DFT results

r²SCAN run on Cu3Al in P63/mmc finished: reflectance trough wavelength = 430 nm, dip reflectance = 33 %
r2SCAN+rVV10 run on Im-3m Nb(110) on P42/mnm GeO2(100) finished: shortest film–substrate distance = 1.98 Å, dipole potential step across the interface = -0.90 eV
GGA-PBEsol run on MoFe2Pt3 in P4/mmm, (110) surface, 7.6 Å film finished: vacuum work function = 5.01 eV
PET-OMat-S (machine-learned potential) run on Ge3Si in P-4m2, at 2 GPa finished: V/N = 22.2 Å3/atom
HSE06 with spin–orbit coupling run on MgS0.4375Se0.5Te0.0625/Zn0.0625Cd0.9375S on Zn0.0625Cd0.9375S(001) finished: conduction band offset Ec(Zn0.0625Cd0.9375S) − Ec(MgS0.4375Se0.5Te0.0625) = -1.222 eV, valence band offset Ev(MgS0.4375Se0.5Te0.0625) − Ev(Zn0.0625Cd0.9375S) = 0.016 eV, computed energy gap of MgS0.4375Se0.5Te0.0625 = 3.355 eV, computed energy gap of Zn0.0625Cd0.9375S = 2.148 eV
the study of adsorption in HSE06 (starting from r2SCAN+rVV10's structures) run on Al3AsTe3(010) in Cm (remark: at this coverage) finished: E_ads(H) from HSE06 = 0.63 eV
r²SCAN run on TiGe(100) in Pnma, Ti-terminated, with Ge beneath finished: directionally averaged tensile surface stress = -1.0 N/m
r²SCAN run on V4W2Al3C3 in C2/c finished: electric field gradient Vzz at W = 8.92 ×10²¹ V/m², η of the EFG at W = 0.00
HSE12s run on Ti2Ir2Sn in P4/mbm finished: density of states within about 0.4 eV of the Fermi energy = 0.241 states/eV per atom
r2SCAN+U run on MnSb2O4 in Pbcn finished: magnetization M = 0.00 μB/atom
r²SCAN run on Ca4Ti3SnSi4O20 in P-1 finished: splitting of the top two valence bands = 0.00 eV
r2SCAN with spin–orbit coupling run on HfCo6P4 in P-6m2 finished: orbital moment per Hf atom (M ∥ a) = -0.008 Bohr magnetons
r²SCAN run on ThH2Po in Pmmn finished: electric field gradient Vzz at Th = 26.6 ×10²¹ V/m², η of the EFG at Th = 0.17, magnitude of the Th quadrupole coupling constant = 2002 MHz, frequency of the uppermost Th NQR line = 597 MHz, electric field gradient Vzz at H = -0.49 ×10²¹ V/m², η of the EFG at H = 0.01
r2SCAN with HSE06 band edges run on alpha-Al2O3 in R-3c, Gd on Al's site (remark: 4f levels left out) finished: Ec − ε(+1/0) = 6.82 eV
r2SCAN+rVV10 run on ScPtIn in P-62m finished: elongation of the Wulff polyhedron = 1, flatness of the Wulff polyhedron = 1.164, area fraction of the dominant facet family in the Wulff shape = 41 %, Wulff-shape surface energy Σγ_hkl A_hkl/ΣA_hkl = 1.57 J/m^2, formation energy E_f of 5 nm NPs = -0.789 eV per atom, sphericity of the equilibrium crystal shape = 0.97
r²SCAN run on TlSmMo2O8 in Pbcn finished: minimum molybdenum–oxygen bond distance d_min = 1.73 Å, minimum samarium–oxygen bond distance d_min = 2.34 Å, minimum thallium–oxygen bond distance d_min = 2.79 Å
r2SCAN with HSE06's shift run on glassy Sb0.1Te0.83Se0.07 (remark: a learned potential made the glass) finished: real part of the refractive index at 1550 nm = 5.094
r2SCAN with HSE06 band edges run on Hf3O3N2 in Cm, point defect V_Hf, site 2a at 0.72 0 0.87, in the growth that favours it most finished: defect formation energy of the +2 charge state for EF at the valence band edge = 5.86 eV, defect formation energy of the +1 charge state for EF at the valence band edge = 6.43 eV, defect formation energy of the -4 charge state for EF at the valence band edge = 14.79 eV
r²SCAN run on α-BaHf(PO4)2(001), terminated by half a layer of Ba, with O beneath, from the bulk band edges finished: surface ionization energy = 4.66 eV
GGA-PBEsol run on Sr4RuSi in P4/nmm, wavelength: 633, thickness: 10 finished: minimum plasma frequency over polarization directions = 1.07 eV, plasma frequency anisotropy ωp,mid/ωp,max along the principal axes = 1, reflectivity R(λ = 633 nm) = 57 %, plasmonic quality factor −ε1/ε2 at 633 nm = 0.66, CIE L* = 78, a* value = 1
r²SCAN run on Ca2MgIn5 in I4/mmm finished: minimum calcium–indium bond distance d_min = 3.29 Å, shortest In–In distance = 3.29 Å, minimum magnesium–indium bond distance d_min = 3.29 Å
HSE run on HfO2 in P21/c, As migration by the interstitial mechanism, monoclinic, charge -1 finished: migration barrier within the (1 0 0) plane = 1.75 eV
r²SCAN run on Fe7Co4Ga in P-1, dilute Cu solute finished: dissolution energy of copper = 0.43 eV, solution enthalpy ΔH_sol of Cu at the solid solubility limit = 0.48 eV, V(cell with one Cu solute) − V(pristine cell) = 0.9 Å^3, heat of solution at saturation minus that from the element = 0.06 eV
r²SCAN run on LiGaAl2SnAs4 in P3m1 finished: enthalpy of formation = -0.49 eV per atom